Simulation summary

Calculations on Y_Nb (7-fold site) in Nb5Te4 (space group I4/m) (substituted fraction x = 1/15) with r²SCAN (remark: doubtful: the cells may differ in a second way, such as a distortion that only some of them made, so their differences needn't come from the stated change) yield a lattice constant c of 4.116 Å, a mean distance from the doped site to its 7 nearest neighbours of 3.062 Å and a change in volume per atom of 10.47 %.

Calculations on Ce_Si in Si3N4 glass (avg. over sites) with HSE (remark: this method missed its lab check in oxides; a learned potential made the glass; only 2 of 6 sites gave a value) yield a vertical level above valence band (charge +1 to 0) of 1.29 eV and a vertical level below conduction band (charge +1 to 0) of 2.86 eV.

Calculations on LaRh2ZnSi (space group P4/nmm) with r²SCAN yield a resistivity times mean free path along worst axis of 21.1 ×10⁻¹⁶ Ω m².

Calculations on KPt(PO4)2 (space group P-3) with r²SCAN yield an electrons per atom (filled shells, K 3p) of 6.0, a band centre from the Fermi level (filled shells, K 3p) of -10.87 eV, an electrons per atom (filled shells, Pt 5d) of 7.4, a band centre from the Fermi level (filled shells, Pt 5d) of -4.22 eV, an electrons per atom (filled shells, P 3p) of 1.1 and a band centre from the Fermi level (filled shells, P 3p) of -5.17 eV.